{"formula": "Ti₆SiC₄", "sg": "Cmcm", "xc": "r2SCAN with the coupling to phonons", "γ (r2SCAN) [mJ/(mol K²)]": 9.82}